{"compound": "monoclinic gadolinium molybdate", "method": "r2SCAN+U", "unit cell volume (Z = 4) [Å³]": 937.0, "volume per atom [Å³]": 13.78}